Computed values

* indium aluminum arsenide (In$_{2}$AlAs$_{3}$) in I$\bar{4}$m2: r²SCAN unit cell volume 317.5 Å³, number of atoms in the cell 12
* CO2 in P6222: r²SCAN unit cell volume 72.67 Å³, number of formula units Z 3
* CaYS2 in P4/mmm: PET-OMAD-S (machine-learned potential) unit cell volume 83.84 Å³, number of atoms in the cell 4
* C$_{18}$H$_{12}$N$_{2}$Se$_{2}$ in P$\bar{1}$: r2SCAN+D3(BJ) (remark: doubtful: it relaxed to a cell whose proportions differ from the given one's by over 8%) unit cell volume 364.2 Å³, number of formula units Z 1, volume per atom 10.71 Å³
* CsRb2SbF6 in R3: optB86b-vdW unit cell volume (hexagonal axes, Z = 3) 645.4 Å³
* cesium gold telluride (CsAuTe) in Cmcm: MACE-MPA-0 (machine-learned potential) unit cell volume 543.0 Å³, number of formula units Z 4
* Bi3InSe6 in P21/m: r2SCAN+rVV10 unit cell volume (20 atoms) 564.4 Å³
* EuYRh2B2N2 in P4mm: r²SCAN unit cell volume 104.5 Å³, number of formula units Z 1
* magnesium zinc oxide (MgZnO$_{2}$) in P$\bar{6}$m2: AM05 unit cell volume 45.01 Å³, number of atoms in the cell 4, volume per atom 11.25 Å³
* Ca11AlBi9 in Iba2: r2SCAN+rVV10 unit cell volume 2596 Å³, number of formula units Z 4, volume per atom 30.91 Å³
* bismuth niobium oxide (Bi$_{3}$NbO$_{8}$) in P$\bar{1}$: r²SCAN unit cell volume (Z = 1) 173.4 Å³, volume per atom 14.45 Å³
* GeMg$_{2}$N$_{4}$Si in I$\bar{4}$: r²SCAN unit cell volume 178.1 Å³, number of formula units Z 2
* C$_{2}$SiTa in P3m1: r²SCAN unit cell volume (20 atoms) 245.8 Å³, volume per atom 12.29 Å³
* Cd$_{3}$O$_{14}$Sb$_{5}$ in P1: r²SCAN unit cell volume (Z = 1) 285.1 Å³
* γ-germanium monotelluride: optB88-vdW unit cell volume 234.9 Å³, number of formula units Z 4
* alpha-copper indium selenide: PBE unit cell volume 407.5 Å³, number of formula units Z 4
* intermetallic MgNi$_{4}$Ga$_{3}$ in R$\bar{3}$m: r²SCAN unit cell volume (hexagonal axes) 293.8 Å³, number of atoms in the cell 24, volume per atom 12.24 Å³
* O$_{8}$P$_{2}$PtRb in P$\bar{3}$: r²SCAN unit cell volume (12 atoms) 172.0 Å³
* Nb2RhNiCu2Al2 in P-4m2: r²SCAN unit cell volume 112.1 Å³, number of formula units Z 1
* alpha-quartz-type gallium orthoarsenate in P3$_{1}$21: RPBE unit cell volume (18 atoms) 278.1 Å³, volume per atom 15.45 Å³
* bismuth copper oxide (BiCuO$_{3}$) in R3c: r²SCAN unit cell volume (hexagonal axes) 351.3 Å³, number of formula units Z 6, volume per atom 11.71 Å³
* Ba3SrTa2O9 in P-3m1: HISS unit cell volume (15 atoms) 229.8 Å³
* Li2LuAlO4 in I-42m: PBEsol unit cell volume 160.3 Å³, number of formula units Z 2
* barium chromium selenide (BaCr$_{2}$Se$_{4}$) in Pmmn: r2SCAN+rVV10 unit cell volume 720.2 Å³, number of formula units Z 4